Calculations on Nb at the W position (NbW) in tricalcium tungstate (space group R-3, No. 148) (site 3b at 0 0 0.5) with r²SCAN with HSE06 band edges yield a free-to-bound emission linewidth at room temperature (electron capture in charge state 0) of 0.72 eV.
With r2SCAN, we obtain for MnFe3B2 (space group Amm2, No. 38) a theoretical density of 7.18 g cm⁻³, a formation energy with respect to competing phases of 32 meV/atom, a cohesive energy per atom of 5.18 eV atom⁻¹ and a DOS(E_F) of 0.33 per eV per atom.
Calculations on cubic LiCl (100)/orthorhombic Y3TaO7 (100), fit 2 with r²SCAN+rVV10 with HSE06 band edges yield a valence-band offset (LiCl minus Y3TaO7) of -1.09 eV and a conduction-band offset (LiCl minus Y3TaO7) of 1.74 eV.
Calculations on CeHg2 (space group P6/mmm, No. 191) with r2SCAN yield a saturation magnetization of 0.22 T.
Calculations on Ca2Co2Sn2C (space group C2/m, No. 12) with r2SCAN yield a second-order elastic constant C46 of 4.9 GPa.
With r²SCAN+U, we obtain for AgFe(SeO4)2 (space group C2/m, No. 12) (at 300 K) a lattice thermal conductivity κ_L in the a direction of 1.0 W/m·K and a lattice part of the thermal conductivity along c of 0.83 W/m·K.
With r2SCAN, we obtain for TiTa2Ir (space group Ama2, No. 40) an ε″ (interband, 3 eV) of 16 and an ε″ (interband, 5 eV) of 11.
Calculations on KHg2CoO4 (space group I222, No. 23) with r²SCAN+U yield a saturation magnetization of 0.36 T.
With HSE06, we obtain for a configurationally random alloy of Sc0.75Gd0.25AlO3 (space group Pnma, No. 62) a theoretical energy gap of 6.53 eV.
Calculations on NiPtH6 (space group R-3) with r2SCAN yield a cell volume per atom of 7.5 Å³/atom.
Calculations on the (001) surface of CeCo2Si2 (space group I4/mmm) (ending in half a plane of Ce over Si) with r2SCAN yield a work function φ of 2.34 eV.
With r2SCAN, we obtain for Ga4SnO7 (space group Pmn21, No. 31) a mean force-constant self-term for Ga of 376 N/m, a mean force-constant self-term for Sn of 146 N/m and a mean force-constant self-term for O of 251 N/m.